Task: estimate the DFT-HSE06 result for Hf3Ti3Si4 (space group Amm2) (remark: doubtful: it includes the strain energy of another functional's geometry).
Answer: mixing enthalpy with respect to P4/mbm Hf3Si2 and P4/mbm Ti3Si2 43.33 meV/atom